Calculated properties

When LiLaGeSe4 (P21) is calculated with GGA-PBEsol, the magnetic moment is 0.00 μB per formula unit. When Y₃GaO₆ (Cmc2₁, #36) is calculated with HSE, the magnetic moment is 0.00 μB per formula unit. We ran GGA-PBEsol on Mn₅FePt₂Ni₈ (P1̄, #2) (remark: another spin order may be lower) and found that its magnetic moment is 22.74 μB per formula unit. We ran r2SCAN+U on Pt₂TiO₆ (Pmn2₁, #31) and found that its magnetic moment is 0.00 μB per formula unit. We ran r²SCAN on HfZr₄N₅ (I4/m, #87) and found that its magnetic moment is 0.00 μB per formula unit. When Sc3Se4 (Cmmm) is calculated with r²SCAN, the magnetic moment is 0.00 μB per formula unit. We ran r2SCAN+rVV10 on TeO₂ (P2₁/c, #14) and found that its magnetic moment is 0.00 μB per formula unit. When Pb₄FeSb₆S₁₄ (P2₁/c, #14) is calculated with B3LYP (remark: it relaxed far from the starting structure; in its own antiferromagnetic order), the magnetic moment is 0.00 μB per formula unit. When Eu₂STe (P4/mmm, #123) is calculated with SCAN (remark: another spin order may be lower), the magnetic moment is 14.0 μB per formula unit. When Fe₆PtPd₅ (P4/mmm, #123) is calculated with GGA-PBE (remark: another spin order may be lower), the magnetic moment is 19.56 μB per formula unit. We ran r2SCAN+U on K₄PaNp₃O₁₂ (R3̄, #148) and found that its magnetic moment is 6.0 μB per formula unit. When K₂NiCl₆ (Fm3̄m, #225) is calculated with GGA-PBE, the magnetic moment is 0.00 μB per formula unit. We ran r²SCAN on Rb₄BaF₅ (I4/m, #87) and found that its magnetic moment is 0.00 μB per formula unit. We ran WC on NbCrN₂ (P6̄m2, #187) (remark: other calculations of this phase find no net moment) and found that its magnetic moment is 0.62 μB per formula unit. When BaPaIr₂ (Fm3̄m, #225) is calculated with r²SCAN, the magnetic moment is 0.00 μB per formula unit. When BSeBr (Cc, #9) is calculated with r2SCAN+rVV10, the magnetic moment is 0.00 μB per formula unit. When IrSiS (P2₁/c, #14) is calculated with r²SCAN, the magnetic moment is 0.00 μB per formula unit. We ran r²SCAN on CoRh6Ir (P4/mmm) and found that its magnetic moment is 0.00 μB per formula unit. We ran r2SCAN+D4 on Ti₂NbCl₃ (C2/m, #12) and found that its magnetic moment is 0.00 μB per formula unit. When LiSbSe₂ (Fd3̄m, #227) is calculated with r2SCAN+rVV10, the magnetic moment is 0.00 μB per formula unit. When CaMg₂Mn₂(CN₂)₅ (P1̄, #2) is calculated with r2SCAN+rVV10, the magnetic moment is 0.00 μB per formula unit. When MnAl (Pm-3m) is calculated with GGA-PBE (remark: not the ground state), the magnetic moment is 0.00 μB per formula unit. We ran r²SCAN on ε-Ti₂N and found that its magnetic moment is 0.00 μB per formula unit. We ran GGA-PBEsol on NiPt (P6̄m2, #187) and found that its magnetic moment is 1.02 μB per formula unit.